Calculated properties

r²SCAN gives tetragonal CoPd4Pt5 (P4/mmm, No. 123) a shear modulus of 70.3 GPa, a Young's modulus of 191 GPa, a Poisson ratio of 0.36, a density of 16.5 g/cm³, a hydrostatic bulk modulus of 224 GPa and a universal anisotropy index of 0.78.
r²SCAN gives orthorhombic Pd6AuAl (Cmcm, No. 63) a shear modulus of 50 GPa and a Young's modulus of 138 GPa.
r²SCAN gives tetragonal NbRhAl2 (P4/mmm, No. 123) a shear modulus of 93.7 GPa, a Young's modulus of 239 GPa, a Poisson ratio of 0.28, a density of 6.95 g/cm³, a hydrostatic bulk modulus of 177 GPa and a universal anisotropy index of 0.63.
r²SCAN predicts that Zr3O (R32) has a shear modulus of 66.5 GPa, a Young's modulus of 172 GPa, a Poisson ratio of 0.30, a density of 6.69 g/cm³, a hydrostatic bulk modulus of 141 GPa and a universal anisotropy index of 0.31.